{"compound": "WC-type MoN", "space_group": "P6̄m2", "method": "PBEsol+DMFT", "linear specific heat coefficient γ [mJ/(mol K²)]": 3.024}
{"compound": "NiNbTe", "space_group": "P3m1", "method": "PBEsol+DMFT", "linear specific heat coefficient γ [mJ/(mol K²)]": 7.071}
{"compound": "SrNiP", "space_group": "P-6m2", "system": "on the lattice of SrPtP", "method": "PBEsol+DMFT", "linear specific heat coefficient γ [mJ/(mol K²)]": 9.030}
{"compound": "Fe₂PtAl₃", "space_group": "P4/mmm", "system": "+2% strain along the [100] axis, no transverse cell relaxation", "method": "PBEsol+DMFT", "linear specific heat coefficient γ [mJ/(mol K²)]": 23.688}
{"compound": "TaMoCo", "space_group": "P3m1", "method": "PBEsol+DMFT", "linear specific heat coefficient γ [mJ/(mol K²)]": 14.142}
{"compound": "TiMn₂Ga", "space_group": "Fm3̄m", "system": "biaxially strained by -1.2% in the (001) plane", "method": "PBEsol+DMFT", "linear specific heat coefficient γ [mJ/(mol K²)]": 61.00}
{"compound": "RhNiSi3Ge", "space_group": "P21/m", "method": "PBEsol+DMFT", "linear specific heat coefficient γ [mJ/(mol K²)]": 3.030}
{"compound": "FeAl₆Si₂", "space_group": "P6̄2m", "system": "(101̄0) facet, 5.8 Å thick film", "method": "PBEsol+DMFT", "linear specific heat coefficient γ [mJ/(mol K²)]": 14.679}
{"compound": "Co₂AgS₄", "space_group": "Fd3̄m", "system": "under an applied pressure of 7.5 GPa", "method": "PBEsol+DMFT", "linear specific heat coefficient γ [mJ/(mol K²)]": 10.129}
{"compound": "Y2Mo2O7", "space_group": "Fd-3m", "method": "PBEsol+DMFT", "linear specific heat coefficient γ [mJ/(mol K²)]": 138.1}
{"compound": "δ-Ni₂Al₃", "space_group": "P3̄m1", "method": "PBEsol+DMFT", "linear specific heat coefficient γ [mJ/(mol K²)]": 3.490}
{"compound": "TaNbAsP", "space_group": "Imm2", "method": "PBEsol+DMFT", "linear specific heat coefficient γ [mJ/(mol K²)]": 0.940}